With r2SCAN meta-GGA, we obtain for amorphous FeTaB alloy (atomic ratio Fe:Ta:B = 82:6:12) (remark: a learned potential made the glass; this method failed its lab check) a lattice thermal conductivity κ_L at 300 K of 0.85 W/(m·K).